DFT results

formula; space group; case; method; remark; result
Ca3Si; #62; -; DFT (r2SCAN); -; "ωp 0.69 eV; √⟨v_F²⟩ 1.78 ×10⁵ m/s; ρλ 207 ×10⁻¹⁶ Ω m²; ωp,min 0.46 eV; maximum Drude plasma frequency 0.86 eV; ρλ product along the best axis 145 ×10⁻¹⁶ Ω m²"
Ag8InSn2; #12; -; DFT (r2SCAN); -; "imaginary part of the interband dielectric function at 3 eV 9.1; imaginary part of the interband dielectric function at 5 eV 3.4"
amorphous Ca–O–Al–Ba–Y–B–Mg (16.6 at.% Ca, 55.7 at.% O, 18 at.% Al, 3 at.% Ba, 1.5 at.% Y, 3.2 at.% B and 2 at.% Mg); -; -; r²SCAN+rVV10; a learned potential made the glass; "Cahill–Pohl κ_min at room temperature 1.0 W/mK; high-temperature minimum thermal conductivity (Cahill model) 1.2 W/mK; longitudinal acoustic (LA) sound velocity vLA 5.97 km s⁻¹; shear sound velocity 3.19 km s⁻¹"
ordered Sn0.75Ge0.25Te; #160; at a temperature of 300 K; r²SCAN+rVV10; -; "cubic force at classical thermal amplitudes (% of harmonic) 27; 4ph percentage of the scattering rate of heat-carrying modes 18; wave-like tunneling share of κL in percent 7"
manganese mononitride; #194; -; DFT (r2SCAN); -; "shear modulus of elasticity 67 GPa; Young's modulus 180 GPa"
amorphous GeAsSe (atomic ratio Ge:As:Se = 9:39:52); -; -; r²SCAN+rVV10; "a learned potential made the glass; this method failed its lab check; its conductivities tend to be low"; "Allen–Feldman κ at 100 K 0.133 W/mK; Allen–Feldman κ at 150 K 0.141 W/mK; Allen–Feldman κ at 200 K 0.145 W/mK; Allen–Feldman κ at 250 K 0.147 W/mK; Allen–Feldman κ at 400 K 0.149 W/mK; Allen–Feldman κ at 500 K 0.150 W/mK"
Nb2CrB2; P4/mbm; -; DFT (r2SCAN); -; DOS(EF) 0.27 per eV per atom
Bi2Mn2O3Se2; #139; -; DFT (r2SCAN); -; "largest atomic magnetic moment 3.80 μB; magnetization 0.00 T; energy advantage of parallel spin alignment over the best alternative arrangement -226 meV per magnetic atom"
PaCuPO; #129; -; DFT (r2SCAN); -; "bare Drude plasma energy 1.76 eV; lowest unscreened intraband plasma energy over electric-field directions 1.36 eV; lowest plasmon energy 16.62 eV; total solar absorptance of an opaque surface 58 %; visible light transmittance of a 10 nm film 25 %; width of the hyperbolic frequency range 0.00 eV"
BaFeRhAs2; #119; (100) surface plane, film 6.0 angstroms in thickness; DFT (PBEsol); -; vacuum work function 3.63 eV
MgVO3; #63; -; PBEsol+DMFT; -; theoretical bandgap energy 1.48 eV
Ba2Pd4AlSn; #164; -; DFT (r2SCAN); -; "width of the hyperbolic frequency range 0.16 eV; average interband ε₂ between 800 and 2500 nm 14"
NH4FeBr3; #1; -; r²SCAN+U+rVV10; -; "ω_max 3452 cm^-1; maximum ωLO(Γ) 3452 cm^-1; arithmetic mean of the phonon frequencies 862 cm^-1; Debye temperature from the mean phonon frequency 1654 K; largest phonon band gap 1503 cm^-1; zero-point vibrational energy (ZPVE) 160.3 meV atom⁻¹"
Sr2CrTaO6; Fm-3m; -; PBEsol+U; has imaginary modes; "ε∞ 5.33; refractive index 2.31; Δn 0.000; sub-bandgap reflectance 0.156; electronic dipole polarizability 17.1 Å³ per formula unit; highest polar longitudinal optical phonon frequency 775 cm^-1"
La3FeSiS7; #173; -; DFT (r2SCAN); -; "rms displacement of S along c at 298 K 0.096 Å; root mean square atomic displacement (S, ⊥ c, 298 K) 0.098 Å"
CaPd4; I4/m; -; DFT (r2SCAN); -; bulk modulus B0 118 GPa
La2ReOs2B5; #5; -; DFT (r2SCAN); -; "real permittivity ε′ at 633 nm 9.6; imaginary part of the relative permittivity at 633 nm 17"
LaNiGe2; #63; -; DFT (r2SCAN); -; "wavelength of the dip in reflectivity 440 nm; reflectance at the dip 42 %"
cubic scandium oxide; -; silicon incorporated on the scandium sublattice next to fluorine incorporated on the oxygen sublattice; DFT (r2SCAN); -; "ΔE relative to the closest pair (lowest found, q = +2, d = 4.65 Å) 0.57 eV; ΔE relative to the closest pair (lowest found, q = +2, d = 4.8 Å) 0.38 eV"
Y3O4Br; #63; iodine incorporated on the bromine sublattice, 1 out of 4; hybrid DFT (HSE06); -; "theoretical largest gap near EF 5.690 eV; theoretical occupied-unoccupied gap 5.690 eV"
Y2B3C2; #65; -; DFT (r2SCAN); -; formation energy -0.60 eV per atom
Ag4SbSe5; I4/m; -; DFT (r2SCAN); -; "imaginary part of the interband dielectric function at 0.5 eV 94; imaginary part of the interband dielectric function at 0.75 eV 43; imaginary part of the interband dielectric function at 1 eV 17; imaginary part of the interband dielectric function at 1.25 eV 9.8; imaginary part of the interband dielectric function at 1.5 eV 9.5; imaginary part of the interband dielectric function at 2 eV 6.7"
Hg3TiO2F6; #166; -; r²SCAN+rVV10; -; formation energy -2.17 eV per atom
Ac3CmZr4O14; R-3m; -; r²SCAN shifted to the HSE06 gap; -; "ordinary index no at 589 nm (E ⊥ c) 2.04; nc(589 nm) 2.05"